{"compound": "SnGe₅N₈", "space_group": "F4̄3m", "method": "HSE06+BSE", "real part of the complex refractive index at 589 nm with excitonic effects": 2.646}